First-principles data

dibarium silicide (Ba2Si) [Pnma, orthorhombic] | r2SCAN+rVV10 | volume of the unit cell: 453.0 Å³ | number of formula units Z: 4
Zr2O [Imma, orthorhombic] | DFT (r2SCAN) | volume of the conventional unit cell (12 atoms): 192.6 Å³ | volume per atom: 16.05 Å³